MgSc2HfN4 (P2/m)
functional: HSE06+SOC
undoped Seebeck coefficient (best conducting, 600 K): -444 μV/K
undoped Seebeck coefficient (best conducting, 900 K): -327 μV/K
undoped Seebeck coefficient (second, 600 K): -455 μV/K
undoped Seebeck coefficient (second, 900 K): -331 μV/K
undoped Seebeck coefficient (third, 600 K): 608 μV/K
undoped Seebeck coefficient (third, 900 K): 477 μV/K

tetragonal Ti2CoCu (I4/mmm, No. 139)
functional: LDA
net moment: 0.0 μB per atom

TaAlB (Cmcm), (001) surface, 6.2 Å film
functional: PET-OMAD-S (machine-learned potential)
surface energy: 2.8 J/m²

Ti3Zn5 (Cmmm)
functional: r2SCAN
mean Bader basin volume (Ti): 12.0 Å³
mean Bader basin volume (Zn): 17.0 Å³

cubic Ba2BiInO6 (Fm-3m, No. 225), electron transport
functional: r2SCAN+SOC
remark: The undoped crystal's own electrons and holes change the coefficient by 10 μV/K or more up to 10¹⁸ per cm³ at 300 K, up to 10¹⁹ at 600 K and up to 10¹⁹ at 900 K, and the second set's often at heavier doping and lower temperature too. Those values hang on the gap, and on giving electrons and holes the same relaxation time. r2SCAN usually makes a gap too narrow. HSE06 gives these bands a gap of 0.89 eV
Seebeck coefficient at 900 K (doping 1e+18 per cm³): -74 μV/K
Seebeck coefficient at 900 K (doping 1e+19 per cm³): -78 μV/K
Seebeck coefficient at 900 K (doping 1e+20 per cm³): -66 μV/K

trigonal Ca2TeF2 (P-3m1, No. 164), (11-20) biaxial strain, ε = -0.5%
functional: DD-r2SCANH
theoretical smallest direct gap: 3.299 eV

cubic HfPtCuGa (F-43m, No. 216)
functional: r2SCAN
interband ε2 (0.5 eV): 0.05
interband ε2 (0.75 eV): 0.06
interband ε2 (1 eV): 3.7
interband ε2 (1.25 eV): 33
interband ε2 (1.5 eV): 40
interband ε2 (2 eV): 23

orthorhombic NaMgVO4 (Pnma, No. 62)
functional: r2SCAN+U
density: 3.27 g/cm³
energy above competing phases: 1 meV/atom

hexagonal TaPdS2 (P-6m2, No. 187)
functional: HSE06
lowest optical phonon at the zone centre (negative if imaginary): 85.00 cm⁻¹

SrPbAc2O6 (R3)
functional: r2SCAN
mean Bader basin volume (Sr): 16.2 Å³
mean Bader basin volume (Pb): 14.3 Å³
mean Bader basin volume (Ac): 23.2 Å³
mean Bader basin volume (O): 15.8 Å³

Cd5OS4 (I-4m2)
functional: r2SCAN
energy of formation: -0.9 eV per atom

CaTi2Te5 (P-1)
functional: r2SCAN
energy of formation: -1.1 eV per atom

triclinic Li2(UO2)3(P2O7)2 (P-1, No. 2)
functional: r2SCAN
field gradient Vzz (Li): 0.063 ×10²¹ V/m²
field gradient's asymmetry (Li): 0.65
quadrupole coupling size (Li): 0.061 MHz
highest NQR line (Li): 0.033 MHz

orthorhombic Ni6SnSb (Pmmn, No. 59)
functional: r2SCAN
bulk modulus: 187 GPa

orthorhombic CaMg7Zn5 (Imm2, No. 44)
functional: r2SCAN
nearest neighbours (Zn–Zn): 2.70 Å
nearest neighbours (Mg–Zn): 2.78 Å
nearest neighbours (Ca–Mg): 3.30 Å

monoclinic Cd4GeSiO8 (P2/m, No. 10), +2.4% biaxial strain parallel to (010), zero out-of-plane strain
functional: rev-vdW-DF2
theoretical smallest direct gap: 0.306 eV